Computed values

r2SCAN meta-GGA run on Au₂HfCa (space group P4/mmm, No. 123) finished: bulk elastic modulus = 92 GPa